First-principles data

Formula  Space group  Method  Result
MgPb₂SnS₄  P2/m  LC-ωPBE  cell volume 189.0 Å³; number of atoms in the cell 8
AgCd  Fd-3m  r2SCAN meta-GGA  cell volume 301.4 Å³; number of formula units Z 8
BaPtSn₂Si  I4mm  HSE06 hybrid DFT  cell volume 241.6 Å³; number of formula units Z 2; volume per atom 24.16 Å³
CaTlO₆Br  P312  DFT (PBEsol)  cell volume 120.5 Å³; number of formula units Z 1
KPbBiF6  P-6  r²SCANh  cell volume 134.4 Å³; number of atoms in the cell 9
SiGe  P-3m1  GFN1-xTB (tight binding)  cell volume 276.7 Å³; number of atoms in the cell 12
KAuBr2  R-3m  r2SCAN meta-GGA  cell volume (hexagonal axes) 531.8 Å³; number of atoms in the cell 12
zinc sulphide  Pa3̄  r²SCAN+rVV10  cell volume 286.4 Å³; number of formula units Z 8